Calculated properties

[r2SCAN+DMFT at 600 K, paramagnetic] HoTa2N4 [Cmcm] (remark: 4f moments left out; 4f levels left out): mass enhancement m*/m from DFT+DMFT = 1.04, coefficient of the T-linear electronic heat capacity per formula unit in DMFT = 2.2 mJ/(mol K²), equal-time local moment from DMFT = 1.453 Bohr magnetons, long-time local moment from DMFT = 0.08 Bohr magnetons, E_g (DMFT, paramagnetic) = 0.0 eV
[r2SCAN+DMFT at 600 K, paramagnetic] Hf2TiN2 [C2/m, monoclinic]: mass enhancement m*/m from DFT+DMFT = 1.07, coefficient of the T-linear electronic heat capacity per formula unit in DMFT = 4.4 mJ/(mol K²), equal-time local moment from DMFT = 1.475 Bohr magnetons, long-time local moment from DMFT = 0.06 Bohr magnetons, E_g (DMFT, paramagnetic) = 0.0 eV